First-principles data

- ScTi$_6$Sn$_4$ (space group R$\bar{3}$m, No. 166): r2SCAN magnetic moment 6.34 μB per formula unit
- VPd$_2$Pt (space group P4/mmm, No. 123): HISS (remark: other calculations of this phase find no net moment) magnetic moment 1.69 μB per formula unit
- Ba$_2$MgO$_2$Cl$_2$ (space group I4/mmm, No. 139): r2SCAN magnetic moment 0.00 μB per formula unit
- Rb4BeP2 (space group R-3m): r2SCAN magnetic moment 0.00 μB per formula unit